DFT results

Crystal & Case & Method & Remark & Energy of mixing from Hf2ZrS6 and Hf2ZrSe6 as such sheets [meV/atom] \\
\hline
Hf4Zr2Se11S & two-dimensional crystal & HSE03 & doubtful: it includes the strain energy of another functional's geometry & -0.461 \\